{"formula": "CaNi(SeO3)2", "sg": "C2/c", "xc": "r²SCAN+U", "total spin moment [μB/formula unit]": 0.00}
{"formula": "C15 NbCo2", "xc": "vdW-DF-cx", "total spin moment [μB/formula unit]": 0.00}
{"formula": "W5Fe", "sg": "P4/mmm", "xc": "r²SCAN+SOC", "remark": "another spin order may be lower", "total spin moment [μB/formula unit]": 2.36}
{"formula": "Tl2Pb3O4", "sg": "C2/c", "xc": "DFT-r2SCAN", "total spin moment [μB/formula unit]": 0.00}
{"formula": "LaPd6Si3", "sg": "P-6m2", "xc": "DFT-r2SCAN", "total spin moment [μB/formula unit]": 0.00}
{"formula": "CuPt-ordered Ga2AsP", "xc": "r²SCAN+rVV10", "total spin moment [μB/formula unit]": 0.00}
{"formula": "ZrTiPb", "sg": "I4/mmm", "xc": "DFT-r2SCAN", "total spin moment [μB/formula unit]": 0.00}
{"formula": "RbReO3Cl", "sg": "P21/m", "xc": "DFT-r2SCAN", "remark": "another spin order may be lower", "total spin moment [μB/formula unit]": 0.86}